With DFT (r2SCAN), we obtain for Sm3Pt7Sb4 (space group C2/m) an avg. Im ε_inter for λ from 800 to 2500 nm of 26.

Calculations on ordered Si0.5Ge0.5S2 (space group I-4) ((100) in-plane biaxial strain of -3%, no out-of-plane cell relaxation) with hybrid DFT (HSE06) (remark: doubtful: two programs disagree under PBEsol) yield a hole eff. mass (directional harmonic avg.) of 0.653 m_e.

With DFT (r2SCAN), we obtain for AuGaTi2 (space group Cmmm) a magnetic moment of 0.00 Bohr magnetons per atom.

Calculations on an O self-interstitial in O8Sr2Zr3 (space group C2/m) (at the chemical potential limit most favorable to the defect) with r²SCAN with HSE06 band edges (remark: further charges may be stable) yield a formation energy with the Fermi level at midgap of 1.38 eV.

Calculations on Cu3Ge5P6 (space group I-43m) with DFT (r2SCAN) yield a crystal density of 4.92 g/cm³, an E_compound − E_competing phases of 93 meV per atom and a cohesive energy (E_coh) of 3.70 eV atom⁻¹.

With r²SCAN+U+rVV10, we obtain for LiVI4 (space group P-1) a V/N of 32.0 Å3/atom.

Calculations on an In vacancy in AgInS2 (space group Pna2_1) with r²SCAN with HSE06 band edges yield an unpaired electron number in the q = +3 state of 0.00, an unpaired electron number in the q = +2 state of 1, an unpaired electron number in the q = +1 state of 0.00, an unpaired electron number in the q = 0 state of 1, an unpaired electron number in the q = -1 state of 0.00 and an unpaired electron number in the q = -2 state of 1.

Calculations on a B3Ru2(10-10) slab (space group P6_3/mmc) with DFT (r2SCAN) yield a work function φ of 5.02 eV.

With DFT (r2SCAN), we obtain for BiIn2N (space group P3m1) (at the lattice parameters of In2NSb) a calculated energy gap of 0.00 eV.

With r²SCAN+rVV10 and r²SCAN, we obtain for S3SnZr (space group Pnma) a Froehlich coupling parameter of the electron polaron of 1.91, a stabilisation energy of the electron polaron of 56 meV, an electron polaron mass of 1.8 m_e, a hole polaron coupling constant (Froehlich alpha) of 1.36, a binding energy of the hole polaron of 41 meV and a m* (hole polaron) of 0.87 m_e.

With DFT (r2SCAN), we obtain for Mg4PdSn3 (space group P4/mmm) a width of the hyperbolic region of 0.00 eV and an avg. Im ε_inter for λ from 800 to 2500 nm of 49.

Calculations on C16H13Cl3N2O3S (space group P-1) with r²SCAN+rVV10 yield a dNN(H–O) of 0.99 Å, a dNN(C–H) of 1.09 Å, a dNN(C–O) of 1.21 Å, a dNN(C–N) of 1.31 Å, a dNN(C–C) of 1.37 Å and a dNN(C–Cl) of 1.71 Å.

Calculations on Cu2InBSe4 (space group I-4) with PET-OMAD-S (machine-learned potential) yield a transverse acoustic velocity vT in polycrystalline form of 2.266 km/s and a θD from elastic constants of 277.6 K.

Calculations on TaPd6Al (space group P4/mmm) with DFT (r2SCAN) yield a calculated energy gap of 0.00 eV.

Calculations on Ca2LaZn (space group P4mm) with DFT (r2SCAN) yield a ΔEf of -0.14 eV atom⁻¹.

With DFT (r2SCAN), we obtain for N4WZn3 (space group Pmn2_1) a specific heat capacity at 300 K of 0.348 J g⁻¹ K⁻¹.

Calculations on Ag2Br6Pu (space group P2_1/c) with hybrid DFT (HSE06) yield a calculated Eg^dir of 1.06 eV.

With PET-OMat-S (machine-learned potential), we obtain for C3Mo4Ta2 (space group Cm) a ΔEf of -0.31 eV atom⁻¹.

Calculations on Ba4Se6Zr (space group R-3c) with r²SCAN+rVV10 yield an EFG Vzz (Zr) of -0.74 ×10²¹ V/m², a η of the EFG at Zr of 0.00, an abs(CQ) for Zr of 3.13 MHz, a highest nuclear quadrupole resonance frequency of zirconium of 0.939 MHz, an EFG Vzz (Se) of 3.73 ×10²¹ V/m² and a η of the EFG at Se of 0.90.

With DFT (r2SCAN), we obtain for BaGeO5Zr (space group C2/c) an electron effective mass of 0.62 m_e.

Calculations on the (114) surface of Fe3Al2Si4 (space group Cmcm) (no spin) with DFT (r2SCAN) yield a specific surface energy of 2.01 J m-2.

Calculations on BCuInRh2 (space group P4/mmm) with DFT (r2SCAN) yield a ΔEf of -0.32 eV atom⁻¹.

With hybrid DFT (HSE06), we obtain for a complex of N incorporated on the S sublattice and a S vacancy in 2H-MoS2 (space group P6_3/mmc) (remark: N_S–v_S(-2) has its parts in two layers; at or just beyond a band edge in HSE06) a (1-/2-) defect level above the top of the valence band of 1.44 eV and a (1-/2-) defect level below the bottom of the conduction band of 0.00 eV.

With DFT (PBEsol), we obtain for Ba2GeO6Ti (space group Fm-3m) (remark: doubtful) a lattice thermal conductivity at 300 K, averaged over x, y and z of 5.679 W/mK and an orientation-averaged phonon thermal conductivity at 300 K for isotopically pure material of 5.706 W/mK.

With hybrid DFT (HSE06), we obtain for a P self-interstitial in rock-salt LaP (space group Fm-3m) (remark: further charges may be stable) a (3+/2+) defect level above the top of the valence band of 0.13 eV, a (3+/2+) defect level below the bottom of the conduction band of 0.00 eV, a (2+/1+) defect level above the top of the valence band of 0.13 eV, a (2+/1+) defect level below the bottom of the conduction band of 0.00 eV, a (1+/0) defect level above the top of the valence band of 0.13 eV and a (1+/0) defect level below the bottom of the conduction band of 0.00 eV.

Calculations on Ti3VS6 (space group R-3) with DFT (r2SCAN) yield a ⟨V_Bader⟩(Ti) of 9.1 Å^3, a ⟨V_Bader⟩(V) of 10.2 Å^3 and a ⟨V_Bader⟩(S) of 23.4 Å^3.

With DFT (r2SCAN), we obtain for CdHfO6Te (space group P-31c) an energy above hull (E_hull) of 45 meV per atom, a cohesive energy (E_coh) of 4.99 eV atom⁻¹, a crystal density of 7.28 g/cm³ and a heat of formation with spin-orbit effects included of -2.009 eV atom⁻¹.

Calculations on Ag2CuO4Pt (space group P2/m) with r²SCAN+U yield a ΔEf of -0.57 eV atom⁻¹.

With DFT (r2SCAN), we obtain for GeIn3Y2 (space group Pmm2) a ρλ figure of merit along the worst transport axis of 21.7 ×10⁻¹⁶ Ω m².

With DFT (r2SCAN), we obtain for ScTi3 (space group Pmm2) an electronic DOS at the Fermi energy of 0.70 per eV per atom.

Calculations on electrons in Ge2MgO5 (space group C2/c) with r²SCAN + spin-orbit coupling yield a thermoelectric power at 600 K and a carrier density of 1e+18 cm⁻³ of -439 uV/K, a thermoelectric power at 600 K and a carrier density of 1e+19 cm⁻³ of -246 uV/K and a thermoelectric power at 600 K and a carrier density of 1e+20 cm⁻³ of -89 uV/K.

Calculations on In3La9N2 (space group P-3m1) with DFT (PBEsol) yield a ħω_p (majority spin) of 1.9 eV, a majority-spin density of states at the Fermi level of 0.29 per eV per atom, an electron-phonon coupling strength in the majority-spin channel of 0.41, a transport e-ph coupling strength of majority-spin electrons of 0.41, a plasma frequency of the minority-spin carriers of 2.0 eV and a minority-spin DOS at EF of 0.34 per eV per atom.